U2PtC2 in I4/mmm
functional: HSE06 hybrid DFT
remark: doubtful
cell volume V (10 atoms): 162.7 Å³

LaIrGe3 in I4mm
functional: DFT (PBEsol)
volume of the unit cell: 195.7 Å³
number of formula units Z: 2

HfTiGe2Te2 in P4mm
functional: DFT (PBEsol)
volume of the unit cell (6 atoms): 118.5 Å³

HfIrPtNi in Pmmm
functional: r2SCAN+rVV10
unit cell volume: 58.59 Å³
number of formula units Z: 1

AlGaS5 in I-4
functional: r2SCAN meta-GGA
unit cell volume (14 atoms): 296.8 Å³
volume per atom: 21.20 Å³

Ga3AlO6 in Cm
functional: SevenNet-0 (machine-learned potential)
unit-cell volume: 211.2 Å³
number of formula units Z: 2

WMo2Se6 in P-6m2
functional: r2SCAN+rVV10
conventional cell volume (9 atoms): 192.1 Å³

Mn3CuN in P-4m2
functional: r2SCAN meta-GGA
cell volume (Z = 1): 60.38 Å³